Calculated properties

monoclinic Sr2B2O5 (100)/fluorite CaF2 (110) heterojunction, fit 2
functional: r2SCAN+rVV10 with HSE06 band edges
ΔEv (Sr2B2O5 relative to CaF2): 3.08 eV
ΔEc (Sr2B2O5 relative to CaF2): -0.245 eV

monoclinic BaBiO3 (20-1)/trigonal HfS2 (0001) heterojunction
functional: r2SCAN+rVV10 with HSE06 band edges
ΔEv (BaBiO3 relative to HfS2): 1.40 eV
ΔEc (BaBiO3 relative to HfS2): 0.141 eV

I-42d ZnSnSb2(110) on F-43m AlSb(110)
functional: HSE06
remark: not checked against measurements
ΔEv (ZnSnSb2 relative to AlSb): 0.49 eV
ΔEc (ZnSnSb2 relative to AlSb): -0.71 eV

zircon-type HfSiO4 (110)/rhombohedral KLaTe2 (01-12) heterojunction
functional: r2SCAN+rVV10 with HSE06 band edges
ΔEv (HfSiO4 relative to KLaTe2): -3.69 eV
ΔEc (HfSiO4 relative to KLaTe2): 1.64 eV

cubic InSb (111)B/hexagonal MoTe2 (0001) heterojunction, fit 2
functional: r2SCAN+rVV10 with HSE06 band edges
ΔEv (InSb relative to MoTe2): 0.878 eV
ΔEc (InSb relative to MoTe2): -0.242 eV

cubic GaAs (111)B/rhombohedral Bi2Se3 (0001) heterojunction
functional: r2SCAN+rVV10 with HSE06 band edges
ΔEv (GaAs relative to Bi2Se3): 1.23 eV

tetragonal ZnGeAs2 (110)/cubic AlAs (110) heterojunction
functional: r2SCAN+rVV10 with dielectric-dependent hybrid r2SCAN band edges
remark: not checked against measurements
ΔEv (ZnGeAs2 relative to AlAs): 0.78 eV
ΔEc (ZnGeAs2 relative to AlAs): -0.49 eV

P21/c LaTaO4(001) on Pnma NaMgF3(001)
functional: r2SCAN+rVV10 with HSE06 band edges
ΔEv (LaTaO4 relative to NaMgF3): 3.22 eV
ΔEc (LaTaO4 relative to NaMgF3): -1.39 eV

tetragonal MgF2 (100)/tetragonal Si3Ge (112) [diamond structure (110)] heterojunction
functional: r2SCAN+rVV10 with HSE06 band edges
ΔEv (MgF2 relative to Si3Ge): -6.85 eV
ΔEc (MgF2 relative to Si3Ge): 1.96 eV

tetragonal BaTiO3 (110)/trigonal Si3N4 (10-10) heterojunction
functional: r2SCAN+rVV10 with HSE06 band edges
ΔEv (BaTiO3 relative to Si3N4): -1.79 eV
ΔEc (BaTiO3 relative to Si3N4): -4.65 eV

P42/nmc HfO2(001) on Fd-3m Si(100)
functional: r2SCAN+rVV10 with HSE06 band edges
ΔEv (HfO2 relative to Si): -4.35 eV
ΔEc (HfO2 relative to Si): 0.839 eV
experiment: the interface of Si with HfO2: valence band offset 2.5 eV (Si's edge is the higher, film, internal photoemission), conduction band offset 1.5 eV (HfO2's edge is the higher, film, XPS)

cubic BP (110)/cubic Ge (110) heterojunction
functional: r2SCAN+rVV10 with HSE06 band edges
ΔEv (BP relative to Ge): -0.824 eV
ΔEc (BP relative to Ge): 0.455 eV

rock-salt KF (100)/orthorhombic AlGaN2 (100) [wurtzite (11-20)] heterojunction
functional: r2SCAN+rVV10 with HSE06 band edges
ΔEv (KF relative to AlGaN2): -6.31 eV
ΔEc (KF relative to AlGaN2): -2.30 eV

orthorhombic ScAlN2 (110) [wurtzite (10-10)]/cubic AlP (110) heterojunction
functional: r2SCAN+rVV10 with HSE06 band edges
ΔEv (ScAlN2 relative to AlP): -1.20 eV
ΔEc (ScAlN2 relative to AlP): 0.75 eV

F-43m ZnS(110) on Pnnm RuAs2(010)
functional: r2SCAN+rVV10 with HSE06 band edges
ΔEv (ZnS relative to RuAs2): -0.602 eV
ΔEc (ZnS relative to RuAs2): 1.80 eV

tetragonal AgAlS2 (101)/tetragonal SrHCl (001) heterojunction
functional: r2SCAN+rVV10 with HSE06 band edges
ΔEv (AgAlS2 relative to SrHCl): 0.902 eV
ΔEc (AgAlS2 relative to SrHCl): -0.948 eV

cubic SiC2N4 (110)/tetragonal AlGaAs2 (100) [zincblende (110)] heterojunction
functional: r2SCAN+rVV10 with HSE06 band edges
ΔEv (SiC2N4 relative to AlGaAs2): -1.78 eV
ΔEc (SiC2N4 relative to AlGaAs2): 2.03 eV

rhombohedral NaRhO2 (0001)/tetragonal Sr3SiO5 (110) heterojunction
functional: r2SCAN+rVV10 with HSE06 band edges
ΔEv (NaRhO2 relative to Sr3SiO5): 0.90 eV
ΔEc (NaRhO2 relative to Sr3SiO5): -1.47 eV

Pnma TcP3(100) on Pcca BiGaO3(001)
functional: r2SCAN+rVV10 with HSE06 band edges
ΔEv (TcP3 relative to BiGaO3): 1.81 eV
ΔEc (TcP3 relative to BiGaO3): -0.185 eV

R-3m RbLaSe2(0001) on Pmn21 Cu3PSe4(010)
functional: r2SCAN+rVV10 with HSE06 band edges
ΔEv (RbLaSe2 relative to Cu3PSe4): 0.800 eV
ΔEc (RbLaSe2 relative to Cu3PSe4): 2.60 eV

cubic AlP (110)/rhombohedral CsICl2 (01-12) heterojunction
functional: r2SCAN+rVV10 with HSE06 band edges
ΔEv (AlP relative to CsICl2): 0.08 eV
ΔEc (AlP relative to CsICl2): -0.86 eV

cubic KMgF3 (100)/cubic GaAs (100) heterojunction
functional: r2SCAN+rVV10 with HSE06 band edges
ΔEv (KMgF3 relative to GaAs): -5.16 eV
ΔEc (KMgF3 relative to GaAs): 3.33 eV

tetragonal CuGaS2 (110)/wolframite InNbO4 (110) heterojunction
functional: r2SCAN+rVV10 with HSE06 band edges
ΔEv (CuGaS2 relative to InNbO4): 2.71 eV
ΔEc (CuGaS2 relative to InNbO4): 0.02 eV

tetragonal Ba3In2O6 (001)/cubic PbTe (100) heterojunction
functional: r2SCAN+rVV10 with HSE06 band edges
ΔEv (Ba3In2O6 relative to PbTe): -1.69 eV
ΔEc (Ba3In2O6 relative to PbTe): 0.0436 eV